First-principles data

At the r2SCAN+D4 level, LiGeSeS [P21] shows a net magnetic moment per f.u. of 0.00 μ_B. According to r2SCAN, Al2AgCo [P4/mmm, tetragonal] has a net magnetic moment per f.u. of 0.00 μ_B. According to r2SCAN, KCaAs [P4/nmm] has a net magnetic moment per f.u. of 0.00 μ_B. At the r2SCAN level, Sr4Al6O13 [I-43m] shows a net magnetic moment per f.u. of 0.00 μ_B. According to LDA, CoRuTaTi [Pmmm, orthorhombic] (remark: another spin order may be lower) has a net magnetic moment per f.u. of 1.08 μ_B. According to HSE06, Ta2Hf2Sr2O11 [P-1, triclinic] has a net magnetic moment per f.u. of 0.00 μ_B. According to HSE06, AlCoF5 [Immm, orthorhombic] (remark: other calculations of this phase find no net moment) has a net magnetic moment per f.u. of 3.00 μ_B. According to PBEsol+SOC, Bi2Mn2Ca [P2_1/m, monoclinic] (remark: not the ground state) has a net magnetic moment per f.u. of 6.75 μ_B. At the r2SCAN level, Sn3Mg2O8 [P4_332, cubic] shows a net magnetic moment per f.u. of 0.00 μ_B. According to r2SCAN+U+rVV10, Na3Mn2Cl8 [C2/m] has a net magnetic moment per f.u. of 9.00 μ_B. At the r2SCAN+U level, PuMoF6 [C2/m] shows a net magnetic moment per f.u. of 8.0 μ_B. At the r2SCAN+U+rVV10 level, V3(O2)F13 [P-1] shows a net magnetic moment per f.u. of 0.00 μ_B. According to PBEsol, PdCaH2 [P4/mmm, tetragonal] has a net magnetic moment per f.u. of 0.00 μ_B. At the PBEsol+SOC level, OsCdBa2O6 [Fm-3m, cubic] (remark: another spin order may be lower) shows a net magnetic moment per f.u. of 1.68 μ_B. At the r2SCAN+rVV10 level, In2RbCsI6 [Fm-3m, cubic] shows a net magnetic moment per f.u. of 0.00 μ_B. At the r2SCAN level, Pb2TlPt3 [P6/mmm, hexagonal] shows a net magnetic moment per f.u. of 0.00 μ_B. At the r2SCAN+rVV10 level, Cd2O2HF [C2/m, monoclinic] shows a net magnetic moment per f.u. of 0.00 μ_B. At the r2SCAN level, Ba4Sn3O10 [C2/c] shows a net magnetic moment per f.u. of 0.00 μ_B. According to AM05, FeZnO2 [Pmmm, orthorhombic] has a net magnetic moment per f.u. of 0.00 μ_B. According to r2SCAN, antiperovskite AlTi3N has a net magnetic moment per f.u. of 0.00 μ_B. According to r2SCAN+D4, NbTa2S6 [C2/m, monoclinic] (remark: the magnetic order is undecided) has a net magnetic moment per f.u. of 0.00 μ_B. According to r2SCAN, AlMnCr [I4mm, tetragonal] has a net magnetic moment per f.u. of 0.00 μ_B. At the r2SCAN level, Cr4Cu3PbO12 [R-3, rhombohedral] (remark: another spin order may be lower) shows a net magnetic moment per f.u. of 5.0 μ_B. At the WC level, CsHoSe2 [R-3m, rhombohedral] (remark: another spin order may be lower) shows a net magnetic moment per f.u. of 4.00 μ_B.